First-principles data

| Crystal | Space group | Functional | Work function difference ΔΦ between the two faces of the monolayer [eV] | Geometric thickness of one layer (without vdW radii) [Å] | Monolayer strain on release from the crystal [%] | Basal spacing of the crystal [Å] | Shortest interlayer contact distance d_min [Å] |
|---|---|---|---|---|---|---|---|
| Hf2S3Se3 | Pm, #6 | r²SCAN+rVV10 | 0.12 | 6.20 | 0.0 | 9.22 | 3.66 |